With DFT-r2SCAN, we obtain for AgZr2Sn [I4/mmm] a ΔHf of -0.34 eV per atom. With DFT-r2SCAN, we obtain for orthorhombic Zn₃HgTe₄ [Pmn2₁, No. 31] a ΔHf of -0.47 eV per atom. Calculations on orthorhombic Be₂HgS₃ [Fdd2, No. 43] with r²SCAN+rVV10 yield a ΔHf of -0.84 eV per atom. Calculations on wadsleyite-type Co₂SiO₄ with r²SCAN+U yield a ΔHf of -2.05 eV per atom. Experimentally, Co2SiO4 (olivine, Pnma) has a formation enthalpy of -1412 kJ/mol (298.15 K). Calculations on Pd9AuIn2 [P4/mmm] with DFT-r2SCAN yield a ΔHf of -0.34 eV per atom. Calculations on PdPtTe2 [P-6m2] (4 + 4 superlattice) with rev-vdW-DF2 (remark: doubtful: it includes the strain energy of another functional's geometry) yield a ΔHf of -0.16 eV per atom. With DFT-r2SCAN, we obtain for LiMgInF6 [P42nm] a ΔHf of -3.24 eV per atom. Calculations on tetragonal Al₇Ca₆O₁₆F [I4̄2d, No. 122] with DFT-r2SCAN yield a ΔHf of -3.37 eV per atom.